First-principles data

rhombohedral ZnSc8Hf3Zr4N16 [R3m, no. 160] by DFT (r2SCAN) => width of the clear window above the lowest plasmon 0.53 eV, width of the hyperbolic range of photon energy 0.00 eV, chroma C* 61, lightness L* 49, redness a* 61, yellowness b* 5
R-3m SrSn2As2(0001) on Fm-3m Cu(111) by r²SCAN+rVV10 => work of separation 1.37 J/m², shortest distance across 2.71 Å, contact potential -1.01 eV